Calculated properties

Ca₄YSe₅ (#139)
functional: r²SCAN+rVV10
Y 4d PDOS per atom integrated over occupied states: 2.1
Se 4p PDOS per atom integrated over occupied states: 5.2
centroid of the occupied Se 4p PDOS (EF = 0): -4.37 eV